Calculated properties

[r2SCAN+U+rVV10] Sr₇MnTaW₇O₃₂ (P1, no. 1) (remark: the magnetic order is undecided): net magnetic moment = 4.00 μB per formula unit